Within r2SCAN, FeRuIr$_2$ [#139] is found to have a plasma frequency of 3.44 eV, a rms Fermi velocity of 2.66 ×10⁵ m/s, a resistivity times mean free path of 12.3 ×10⁻¹⁶ Ω m², a lowest plasma frequency of 3.18 eV, a highest plasma frequency of 3.56 eV and a resistivity times mean free path along best axis of 11.8 ×10⁻¹⁶ Ω m². Within r2SCAN, Rb2PaO4 [I4/mmm] is found to have a wavelength (dip in reflectance) of 470 nm and a reflectance (dip in reflectance) of 10 %. Mg on Al's site in Ga2AlN3 [Imm2] (in the growth that favours it most) was studied in r2SCAN with HSE06 band edges (remark: further charges may be stable), where its formation energy with Fermi level at valence band top (charge 0) equals 2.09 eV and its formation energy with Fermi level at valence band top (charge -1) equals 2.87 eV. Within r2SCAN+rVV10, C$_{16}$H$_{13}$NO$_3$ [#4] is found to have a volume of 9.0 Å³/atom. Within r2SCAN, Ca$_3$Al$_3$N$_5$ [#2] (absolute temperature 600 K) is found to have a lattice thermal conductivity of 3.1 W/(m K), an isotopically pure lattice thermal conductivity of 3.1 W/(m K), a lattice thermal conductivity in 100 nm grains of 2.6 W/(m K), a lattice thermal diffusivity of 1.1 mm²/s, an isochoric heat capacity of 2.85 MJ/(m³ K) and a heat capacity weighted anharmonic linewidth percent of frequency of 3.6. TiNiCuIn [F-43m] was studied in r2SCAN, where its interband ε2 (0.5 eV) equals 18, its interband ε2 (0.75 eV) equals 37, its interband ε2 (1 eV) equals 44, its interband ε2 (1.25 eV) equals 30, its interband ε2 (1.5 eV) equals 18 and its interband ε2 (2 eV) equals 13. Within r2SCAN, ErPtF7 [P21/c] is found to have an energy of formation of -2.87 eV/atom. Within r2SCAN, Pu4C2Cl5 [Immm] is found to have a states at the Fermi level per eV per atom of its element (Pu 6d) of 0.14, a states at the Fermi level per eV per atom of its element (Pu 5f) of 1.09, a states at the Fermi level per eV per atom of its element (C 2p) of 0.029 and a states at the Fermi level per eV per atom of its element (Cl 3p) of 0.012. SrZnP$_{14}$ [#62] was studied in r2SCAN, where its mean Bader charge (Sr) equals 1.51 e, its mean Bader charge (Zn) equals 0.66 e and its mean Bader charge (P) equals -0.16 e. Ba$_2$LaTaO$_6$ [#12] ((001) biaxial strain, ε = -3%) was studied in r2SCAN, where its volume equals 15.7 Å³/atom. RbSnSeS$_2$ [#2] was studied in r2SCAN+rVV10, where its hole mass (at 2° from [111]) equals 0.74 m_e, its hole mass (at 14° from [1−11]) equals 4.0 m_e and its hole mass (at 19° from a) equals 5.5 m_e. BaCaCdSb$_2$ [#36] (absolute temperature 600 K) was studied in r2SCAN+rVV10, where its median free path (heat carriers) equals 12 nm, its median speed (heat carriers) equals 1.7 km/s and its median lifetime (heat carriers) equals 6.0 ps. Within r2SCAN+rVV10, Ba$_3$(BO$_3$)Br$_3$ [#2] is found to have an energy above hull of 0.0 meV/atom, a cohesive energy of 5.47 eV/atom and a density of 4.86 g/cm³. Within r2SCAN, ordered Ba$_{0.5}$Sr$_{0.5}$MoO$_4$ [#6] ((100) biaxial strain, ε = -0.8%) is found to have an energy relative to the unstrained cell of 0.302 meV/atom and a mean in-plane stress, positive in tension of -0.368 GPa. TiSi(111) film on Si(001) substrate, Zr on the Ti site at the interface (1.12×10¹⁴/cm²) was studied in r2SCAN (remark: an idealized interface; this method failed its lab check), where its segregation energy (from the interior of TiSi) equals -0.42 eV and its shift of the electron barrier (doped less clean) equals -0.01 eV. La$_2$Mn$_4$RhB$_4$ [#69] was studied in PBEsol, where its lattice constant a equals 5.236 Å, its lattice constant b equals 9.776 Å, its lattice constant c equals 11.11 Å, its density equals 7.517 g/cm³ and its mean distance to the nearest neighbour equals 2.225 Å.